Computed values

| Formula | Space group | Theory | Result |
|---|---|---|---|
| K3CoBr5 | I4/mcm | r²SCAN+U+rVV10 | avg. Bader charge (K) 0.86 e; avg. Bader charge (Co) 1.07 e; avg. Bader charge (Br) -0.73 e |
| Ca2MgSnN | P4/mmm | DFT (r2SCAN) | avg. Bader charge (Ca) 1.37 e; avg. Bader charge (Mg) 1.58 e; avg. Bader charge (Sn) -2.08 e; avg. Bader charge (N) -2.24 e |
| Hf3P | No. 86 | DFT (r2SCAN) | avg. Bader charge (Hf) 0.70 e; avg. Bader charge (P) -2.10 e |
| RuRhGaSi | F-43m | DFT (r2SCAN) | avg. Bader charge (Ru) -0.63 e; avg. Bader charge (Rh) -0.72 e; avg. Bader charge (Ga) 0.69 e; avg. Bader charge (Si) 0.66 e |
| body-centered cubic Sn | - | DFT (r2SCAN) | avg. Bader charge (Sn) 0.00 e |
| Ag2BaTe2Se6 | No. 2 | r²SCAN+rVV10 | avg. Bader charge (Ag) 0.36 e; avg. Bader charge (Ba) 1.45 e; avg. Bader charge (Te) 0.80 e; avg. Bader charge (Se) -0.63 e |
| Ti2V3Al3 | Pmmm | DFT (r2SCAN) | avg. Bader charge (Ti) 0.90 e; avg. Bader charge (V) -0.04 e; avg. Bader charge (Al) -0.57 e |
| ZrK2Se3 | No. 63 | r²SCAN+rVV10 | avg. Bader charge (K) 0.83 e; avg. Bader charge (Zr) 1.96 e; avg. Bader charge (Se) -1.21 e |
| V5Mo4Al | P4/mmm | DFT (r2SCAN) | avg. Bader charge (V) 0.58 e; avg. Bader charge (Mo) -0.70 e; avg. Bader charge (Al) -0.08 e |
| Eu5Sn3S12 | Pmc21 | DFT (r2SCAN) | avg. Bader charge (Eu) 1.69 e; avg. Bader charge (Sn) 1.67 e; avg. Bader charge (S) -1.12 e |
| SiO2 | No. 13 | DFT (r2SCAN) | avg. Bader charge (Si) 3.37 e; avg. Bader charge (O) -1.69 e |
| Ga5Ca | No. 139 | DFT (r2SCAN) | avg. Bader charge (Ca) 1.40 e; avg. Bader charge (Ga) -0.28 e |
| Ga4Au5Cu | No. 12 | DFT (r2SCAN) | avg. Bader charge (Cu) -0.22 e; avg. Bader charge (Au) -0.44 e; avg. Bader charge (Ga) 0.60 e |
| Zr8MnGa2 | Immm | DFT (r2SCAN) | avg. Bader charge (Zr) 0.62 e; avg. Bader charge (Mn) -1.74 e; avg. Bader charge (Ga) -1.59 e |
| Cr4WNb | No. 216 | DFT (r2SCAN) | avg. Bader charge (Nb) 0.93 e; avg. Bader charge (W) -0.35 e; avg. Bader charge (Cr) -0.15 e |
| Y5O4(TeO3)2Br3 | C2/m | DFT (r2SCAN) | avg. Bader charge (Y) 2.25 e; avg. Bader charge (Te) 2.34 e; avg. Bader charge (Br) -0.73 e; avg. Bader charge (O) -1.37 e |
| AlFe8Nb3 | No. 156 | DFT (r2SCAN) | avg. Bader charge (Nb) 0.88 e; avg. Bader charge (Fe) -0.45 e; avg. Bader charge (Al) 0.93 e |
| NiHoB4 | No. 139 | DFT (r2SCAN) | avg. Bader charge (Ho) 1.80 e; avg. Bader charge (Ni) -0.11 e; avg. Bader charge (B) -0.42 e |
| SnBaF4 | No. 38 | DFT (r2SCAN) | avg. Bader charge (Ba) 1.74 e; avg. Bader charge (Sn) 1.60 e; avg. Bader charge (F) -0.84 e |
| Zn2Ni3V | No. 123 | DFT (r2SCAN) | avg. Bader charge (V) 0.88 e; avg. Bader charge (Ni) -0.43 e; avg. Bader charge (Zn) 0.20 e |
| fully lithiated graphite (LiC6) | - | DFT (r2SCAN) | avg. Bader charge (Li) 0.89 e; avg. Bader charge (C) -0.15 e |
| AgSc6C3 | No. 11 | DFT (r2SCAN) | avg. Bader charge (Sc) 1.49 e; avg. Bader charge (Ag) -1.81 e; avg. Bader charge (C) -2.38 e |
| Mg3MoH6 | R-3 | DFT (r2SCAN) | avg. Bader charge (Mg) 1.65 e; avg. Bader charge (Mo) 0.11 e; avg. Bader charge (H) -0.85 e |
| GaNiLa2 | No. 11 | DFT (r2SCAN) | avg. Bader charge (La) 1.07 e; avg. Bader charge (Ni) -1.11 e; avg. Bader charge (Ga) -1.04 e |